Simulation summary

When C$_7$H$_7$BrN$_2$O (space group P$\bar{1}$, #2) is calculated with r2SCAN+rVV10, the m*$_{DOS}$ (electrons) is 3.2 m_e, the effective density of states in the conduction band at 300 K is 1.4e+20 per cm³, the spacing of the two lowest CBs is 0.36 eV, the hole effective mass m$_p$* is 8.3 m_e, the density-of-states mass m$_d$* for holes is 8.5 m_e and the effective valence band density of states (300 K) is 6.2e+20 per cm³. When the (111) surface of MnSn2 (space group I4/mcm) is calculated with DFT (r2SCAN), the surface energy σ is 0.8 J/m2. We ran r2SCAN shifted to the HSE06 gap on HgAs$_2$O$_6$ (space group P$\bar{3}$1m, #162) and found that its n(0) is 2.00, its electronic contribution to the dielectric constant is 4.01, its 589 nm refractive index is 2.05, its zero-frequency electronic birefringence Δn(0) is 0.003, its optical anisotropy Δn (589 nm) is 0.002 and its Abbe number V$_d$ is 28. When CuFe$_3$Sb$_8$ (space group P2/m, #10) is calculated with DFT (r2SCAN), the density is 7.80 g cm⁻³. We ran DFT (r2SCAN) on tetragonal ZrOS (space group P4/nmm) and found that its slope of E$_g$ versus pressure is -19.5 meV/GPa, its computed hydrostatic deformation potential of the gap (dE_g/dlnV) is 3.49 eV, its computed direct-gap volume deformation potential a$_V$ is 3.49 eV and its bulk modulus (K) is 179 GPa. When NiCeAs (space group P$\bar{6}$m2, #187) is calculated with DFT (r2SCAN), the cohesive energy is 4.96 eV/atom and the density is 7.78 g cm⁻³. When Pt$_2$LaMg$_2$ (space group Fmmm, #69) is calculated with SevenNet-l3i5 (machine-learned potential), the cell volume per atom is 21 Å^3/atom. We ran EAM (force field) on Fe5Ni2 (space group C2/m) (remark: without LO-TO splitting) and found that its maximum zone-center phonon frequency (no LO-TO splitting) is 302 cm⁻¹. We ran DFT (r2SCAN) on Ru$_2$Ba$_5$O$_9$Br$_2$ (space group P6$_3$/mmc, #194) and found that its F$_{vib}$(50 K) is 46 meV/atom, its F$_{vib}$(100 K) is 43 meV/atom, its F$_{vib}$(200 K) is 25 meV/atom, its F$_{vib}$(298 K) is -1 meV/atom, its F$_{vib}$(600 K) is -122 meV/atom and its F$_{vib}$(1000 K) is -340 meV/atom. We ran hybrid DFT (HSE06) on SrIrF$_6$·2H$_2$O (space group P2$_1$/c, #14) and found that its magnitude of the largest Ir magnetic moment within atomic spheres is 0.53 Bohr magnetons. When HfPdAu4 (space group C2/m) is calculated with DFT (r2SCAN), the computed E$_g$ (with SOC) is 0.00 eV. When K$_3$PuB$_2$O$_6$ (space group C2/m, #12) is calculated with DFT (r2SCAN), the CBM effective mass is 4.50 m_e. When K4Cu4SeS3 (space group Imm2) (+2.4% biaxial strain in the (010) plane) is calculated with DFT-PBEsol, the lowest optical phonon frequency at Γ (imaginary shown as negative) is 57.58 cm⁻¹. When an Ag atom occupying a Ti lattice site (6-fold site) in Cu$_2$Ti$_4$O (space group Fd$\bar{3}$m, #227) (1/16 substitution) is calculated with DFT (r2SCAN), the a is 11.41 Å, the average bond length at the dopant site (6 nearest neighbors) is 2.506 Å and the change in cell volume per atom is 0.531 %. We ran DFT (r2SCAN) on Er2Rh12Ge7 (space group P-6) and found that its hyperbolic bandwidth is 0.00 eV, its C*$_{ab}$ is 5, its CIELAB lightness is 80, its red–green coordinate a* is 0.00, its b* component in CIE L*a*b* color space is 5 and its minimum plasma energy over polarizations is 1.53 eV. We ran r2SCAN+rVV10 on Ca$_4$As$_2$O(001) (I4/mmm)/GeS(100) (Pnma) and found that its work of separation is 0.802 J/m2, its minimum interfacial distance is 2.70 Å and its dipole-induced potential shift at the interface is -1.03 eV. We ran DFT (LDA) on AlRuY (space group P$\bar{6}$m2, #187) and found that its computed band gap is 0.0 eV. We ran r2SCAN+rVV10 on C$_6$H$_{18}$Cl$_2$MnN$_{18}$O$_4$ (space group P3, #143) and found that its onset of opposite-spin states below the top of the valence band is 1.28 eV and its conduction band edge splitting ΔE$_c$ between spin channels is 0.40 eV. When PtNi$_3$Si$_4$ (space group P2$_1$/m, #11) (absolute temperature 600 K) is calculated with DFT (r2SCAN), the frequency at 50% cumulative lattice thermal conductivity is 56 cm⁻¹ and the frequency at 90% cumulative lattice thermal conductivity is 135 cm⁻¹. When the (010) surface of Ag2GaS3 (space group Cc) (12.0 Å film) is calculated with DFT-PBEsol, the N(E) within ~0.2 eV of E$_F$ is 0.654 states/eV per atom. When RhLaBC (space group P4/nmm, #129) is calculated with SCAN, the N(E) within ~0.4 eV of E$_F$ is 0.600 states/eV per atom. We ran r2SCAN+rVV10 on MoTe$_2$(001) (P2$_1$/m)/YOF(01$\bar{1}$2) (R$\bar{3}$m) (remark: this method failed a lab check: work of separation) and found that its work of separation is 0.32 J/m2. When ScAuO$_2$ (space group P6$_3$/mmc, #194) is calculated with DFT (r2SCAN), the computed band gap is 2.2 eV. We ran DFT (r2SCAN) on SnGaAu$_6$Sr$_2$ (space group Pmmn, #59) and found that its Au–Ga nearest-neighbor distance is 2.54 Å, its Au–Sn nearest-neighbor distance is 2.70 Å and its Sr–Au nearest-neighbor distance is 3.26 Å.